Q: What does Boltzmann equation in r2SCAN+U give for MnMg₂BiO₆ (space group No. 1) (remark: without scattering by spins)?
A: The ratio of the best direction's lattice thermal conductivity to the worst's at 300 K by the Boltzmann equation in r2SCAN+U is 1.35, the lattice thermal conductivity in its worst direction at 300 K by the Boltzmann equation in r2SCAN+U is 6.39 W/(m K) and the mean lattice thermal conductivity in r2SCAN+U at 300 K is 7.74 W/(m K).

Q: What does Boltzmann equation in r2SCAN+U give for MoYO₃ (space group No. 62) (remark: without scattering by spins)?
A: The ratio of the best direction's lattice thermal conductivity to the worst's at 300 K by the Boltzmann equation in r2SCAN+U is 1.35, the lattice thermal conductivity in its worst direction at 300 K by the Boltzmann equation in r2SCAN+U is 1.67 W/(m K), the mean lattice thermal conductivity at 300 K by the Boltzmann equation in r2SCAN+U is 1.99 W/(m K) and the mean lattice thermal conductivity in r2SCAN+U at 300 K in grains of 20 nm is 1.57 W/(m K).